Calculated properties

According to DFT-HSE06, black orthorhombic CsPbI3 (uniaxial ε_[100] = -2.4%, ε⊥ = 0) has an average nearest-neighbor distance of 3.327 Å, a minimum distance from Cs to its nearest neighbors of 3.927 Å and a longest Cs bond length in the first coordination shell of 4.265 Å.